Computed values

Within HSE06 fit to orders, CsVS2 (space group #98) (transition: Curie) is found to have a Curie-Weiss temperature from HSE06 energy mapping of -176 K.